DFT results

* tetragonal GaBN2 (space group P-4m2): PET-OMAD-S (machine-learned potential) cell volume V 33.43 Å³, number of atoms in the cell 4, volume per atom 8.358 Å³
* tetragonal BeZnSi2As4 (space group I-4): optB88-vdW cell volume V 332.6 Å³, number of atoms in the cell 16, volume per atom 20.79 Å³
* B2 YIn (space group Pm-3m): DFT (PBE) cell volume V 53.42 Å³, number of formula units Z 1
* LiNO3 (space group R-3c): r2SCAN+D3 cell volume V (hexagonal axes, 30 atoms) 277.8 Å³
* orthorhombic Ca2Au3Al5 (space group Cmc2_1): r2SCAN meta-GGA cell volume V 769.2 Å³, number of atoms in the cell 40, volume per atom 19.23 Å³
* monoclinic GdAg11GaAs3Se16 (space group Cm): r2SCAN meta-GGA cell volume V 1651 Å³, number of formula units Z 2
* orthorhombic Sc3ZrC3O (space group Pmmm): r2SCAN meta-GGA cell volume V 99.36 Å³, number of formula units Z 1
* monoclinic Ta3Te4 (space group C2/m): PET-OMat-S (machine-learned potential) cell volume V (Z = 2) 337.5 Å³